Simulation summary

tetragonal GaInMgSe₄ (I-4, tetragonal) | r²SCAN+rVV10 | total spin moment: 0.00 μB/formula unit
trigonal Sc₃O₂N (P-3m1, trigonal) | r2SCAN | magnetic moment per formula unit: 0.00 μB
tetragonal CoMnVTi (P4mm, tetragonal) | PBE | magnetic moment per formula unit: 0.86 μB
VMnGaC (P-3m1) | LDA | magnetic moment: 1.88 μB/formula unit
orthorhombic Rb₃(OH)₃·2H₂O (Imm2, orthorhombic) | r²SCAN+rVV10 | magnetic moment: 0.00 μB per formula unit
cubic MoK₃Br₆ (Fm-3m, cubic) | LAK (remark: another spin order may be lower) | total magnetic moment: 3.0 μB per formula unit
monoclinic Ni₂Pt₂RuMn (P2/m, monoclinic) | PBEsol | net magnetic moment: 0.00 μB/formula unit
orthorhombic HIO₃ (P2₁2₁2₁, orthorhombic) | r²SCAN+D4 | total magnetic moment per formula unit: 0.00 μB
orthorhombic TiTh₇Ba₂₄S₅₆ (Amm2, orthorhombic) | r²SCAN+rVV10 | net magnetic moment: 0.00 μB/formula unit
tetragonal Mn₂Li₄P₂S (P4/nmm, tetragonal) | r2SCAN | magnetic moment: 0.00 μB/formula unit
tetragonal HfCrCN (I-4m2, tetragonal) | HSE06 (remark: another spin order may be lower) | total magnetic moment per formula unit: 2.79 μB
orthorhombic Ni₄Si₃ (Cmcm, orthorhombic) | r2SCAN | magnetic moment: 0.00 μB per formula unit
AgCo(SO4)2 (C2/m) | r²SCAN+U | magnetic moment: 0.00 μB per formula unit
Na3LiRe4O16 (P1) | HSE06 | total magnetic moment: 0.00 μB per formula unit
rhombohedral TaRbF₆ (R-3m, rhombohedral) | PBE | total spin moment: 0.00 μB per formula unit
rhombohedral Li₄KBr₅ (R-3m, rhombohedral) | r²SCAN+rVV10 | magnetic moment: 0.00 μB per formula unit
monoclinic NpBaRb₂S₄ (P2/m, monoclinic) | r²SCAN+rVV10 | magnetic moment per formula unit: 3.00 μB
tetragonal CrTi₂N₃ (I4/mmm, tetragonal) | LAK (remark: other calculations of this phase find no net moment) | magnetic moment per formula unit: 2.08 μB
monoclinic VNaO₂ (P2/c, monoclinic) | PBEsol | net magnetic moment: 0.00 μB per formula unit
orthorhombic BeKPO₄ (Pna2₁, orthorhombic) | r2SCAN | magnetic moment: 0.00 μB per formula unit
orthorhombic Mo₅Nb (Cmmm, orthorhombic) | r2SCAN | magnetic moment: 0.00 μB per formula unit
monoclinic Mo₂ScBi₃O₁₂ (C2/c, monoclinic) | HSE06 | total spin moment: 0.00 μB/formula unit
monoclinic Ta₃Sc₂C₅ (C2/m, monoclinic) | PBE | net moment: 0.00 μB/formula unit
tetragonal Ga₄MnZnS₈ (P-4, tetragonal) | r2SCAN | magnetic moment: 0.00 μB/formula unit
orthorhombic Ga₂AlPtEu (Imm2, orthorhombic) | optB86b-vdW+U (remark: another spin order may be lower) | total spin moment per formula unit: 7.06 μB
cubic CdK₆Br₈ (Fm-3m, cubic) | r²SCAN+rVV10 | magnetic moment: 0.00 μB per formula unit
NaTlAgMgSbSe4 (R3m) | r²SCAN+rVV10 | total magnetic moment: 0.00 μB per formula unit
orthorhombic Al₂SiO₅ (Cmcm, orthorhombic) | HSE06 | total magnetic moment: 0.00 μB per formula unit
K3MgPu2O9 (Cm) | r²SCAN+U | total magnetic moment: 1.00 μB per formula unit
cubic PbO (P2₁3, cubic) | r2SCAN | total spin moment per formula unit: 0.00 μB
Rh6Ni5Pt3 (Amm2) | r2SCAN (remark: another spin order may be lower) | total magnetic moment per formula unit: 9.50 μB
monoclinic AuRu₃Sc (Pc, monoclinic) | r2SCAN | total spin moment: 0.00 μB/formula unit